crystal & space group & method & remark & result \\
\hline
hexagonal cadmium sulfide & - & r2SCAN+rVV10 & - & M$_{tot}$ 0.00 μB per formula unit \\
InMnVF6 & P312 & PBEsol+U & another spin order may be lower & magnetic moment 7.00 μB/formula unit \\
Cu$_9$GdSn$_4$ & I4/mcm & PBE+U & another spin order may be lower & magnetic moment 7.21 μB/formula unit \\
Pb2CdWO6 & Pc & r²SCAN & - & magnetic moment 0.00 μB/formula unit \\
Ca$_2$O$_4$Ti & P4$_2$/ncm & r²SCAN & - & magnetic moment 0.00 μB per formula unit \\
GeSSe & Cc & HSE & - & net magnetic moment 0.00 μB per formula unit \\
AlInP$_2$ & P$\bar{4}$m2 & r2SCAN+rVV10 & - & total spin moment 0.00 μB per formula unit \\
Ti2O3 & Ia-3 & DFT-LDA & - & total spin moment per formula unit 1.15 μB \\
FePd2Pt8 & C2/m & r²SCAN & - & total spin moment per formula unit 6.31 μB \\
Fe$_7$Ni$_2$ & P$\bar{3}$m1 & BEEF-vdW & - & magnetic moment per formula unit 19.43 μB \\
argutite (germanium dioxide) & - & HSE & - & total magnetic moment per formula unit 0.00 μB \\
NiPt & P$\bar{6}$m2 & r²SCAN & - & net moment per formula unit 1.12 μB \\
rutile molybdenum dioxide & P4$_2$/mnm & DFT-LDA & - & total spin moment per formula unit 1.17 μB \\
Cl$_{15}$Cs$_3$Nb$_2$ & P321 & r2SCAN+rVV10 & - & magnetic moment per formula unit 0.00 μB \\
alpha-sodium metavanadate & - & r²SCAN & - & total magnetic moment per formula unit 0.00 μB \\
C36 Fe$_2$Zr & - & r²SCAN & - & total magnetic moment per formula unit 3.64 μB \\